{"compound": "trechmannite AgAsS2", "method": "r²SCAN", "occupation n_4d per Ag atom": 9.9, "Ag 4d-band center vs. VBM (occupied states) [eV]": -2.98, "occupation n_4s per As atom": 1.8, "As 4s-band center vs. VBM (occupied states) [eV]": -10.54, "occupation n_4p per As atom": 2.8, "occupation n_3p per S atom": 4.6}
{"compound": "tetragonal platinum gallium silicide Pt4GaSi", "space_group": "P4/mmm, no. 123", "method": "r²SCAN", "occupation n_5d per Pt atom": 9.0, "mean energy of the filled platinum 5d states measured from the Fermi level [eV]": -3.97, "occupation n_4s per Ga atom": 1.2, "mean energy of the filled gallium 4s states measured from the Fermi level [eV]": -8.01, "occupation n_4p per Ga atom": 2.3, "mean energy of the filled gallium 4p states measured from the Fermi level [eV]": -4.74}
{"compound": "cubic Ho-Al compound HoAl3", "space_group": "Pm-3m, no. 221", "method": "r²SCAN", "occupation n_5d per Ho atom": 2.8, "mean energy of the filled holmium 5d states measured from the Fermi level [eV]": -2.55, "occupation n_3p per Al atom": 2.0, "mean energy of the filled aluminum 3p states measured from the Fermi level [eV]": -3.30}
{"compound": "monoclinic cesium chromium plutonium oxide Cs2CrPu3O12", "space_group": "C2/m, no. 12", "method": "r²SCAN+U", "occupation n_5p per Cs atom": 5.9, "Cs 5p-band center vs. VBM (occupied states) [eV]": -7.08, "occupation n_3d per Cr atom": 4.0, "Cr 3d-band center vs. VBM (occupied states) [eV]": -2.49, "occupation n_6d per Pu atom": 1.6, "Pu 6d-band center vs. VBM (occupied states) [eV]": -3.87}